Calculated properties

Task: estimate the HSE result for MgTiCuZn [F-43m] (+2% biaxial strain in the (110) plane).
Answer: lowest optical phonon frequency at Γ (imaginary shown as negative) 109.5 cm^-1

Task: estimate the r2SCAN+rVV10 result for C2/m CuAl(001) on R-3m RbLaS2(0001), fit 2 (remark: this method failed a lab check: work of separation).
Answer: work of separation W_sep 0.259 J/m²

Task: estimate the r2SCAN+rVV10 result for the (110) facet of Rh2ScYTe2 [#122] (remark: about 0.3 eV more on a face of like energy).
Answer: VBM depth below vacuum (semi-local functional) 3.52 eV and surface semilocal EA 2.73 eV

Q: What does r2SCAN and r2SCAN+rVV10 give for Y3NTe3 [#14]?
A: The low-frequency dielectric constant is 18.2.

Task: estimate the HSE result for ordered RbSr0.5Ca0.5F3 [#14].
Answer: computed E_gap 8.56 eV

Q: What does r2SCAN+rVV10 give for the HfGe2(001)/SrNb6O16(010) interface (remark: this method failed a lab check: work of separation)?
A: The work of separation W_sep is 1.42 J/m².

Q: What does GW (G0W0@HSE06) give for GaHg2AgTe4 [#121]?
A: The computed E_gap is 0.76 eV.

Q: What does r2SCAN with hybrid band edges give for 4H-SiC with an a-Y0.9Al0.1O1.29N0.14 overlayer (remark: a learned potential made the glass)?
A: The VBO (barrier for holes) is 1.364 eV.